Calculated properties

Task: estimate the r²SCAN+rVV10 result for Cs3RuCl6 (C2/m, no. 12).
Answer: me* 17.00 m₀

Task: estimate the r²SCAN+rVV10 result for Ba2ZnP2 (Ibam, no. 72) (at a temperature of 300 K).
Answer: median mean free path of heat carriers 37 nm, v_median of heat-carrying phonons 2.0 km s⁻¹ and median relaxation time of heat-carrying phonons 15 ps

Task: estimate the HSE result for Sr2La2Cu3FeO10 (Pbam, no. 55).
Answer: largest sphere-integrated Fe moment magnitude 3.90 μB and largest sphere-integrated Cu moment magnitude 0.56 μB

Task: estimate the r²SCAN+rVV10 with HSE06 band edges result for Tm on W's site in 2H-WTe2 (P63/mmc) (remark: further charges may be stable; 4f levels left out).
Answer: (+/0) thermodynamic transition level above the valence band edge 0.11 eV, (+/0) thermodynamic transition level below the conduction band edge 1.13 eV, (0/-) thermodynamic transition level above the valence band edge 0.42 eV and (0/-) thermodynamic transition level below the conduction band edge 0.82 eV